When monoclinic ZrO2 (P21/c) is calculated with derived from HSE06, and from the study of self-trapping (r2SCAN, with the carrier's self-interaction removed), with any spin-orbit correction, the theoretical self-trapped electron level above the VBM (any SOC correction included in the gap) is 4.53 eV.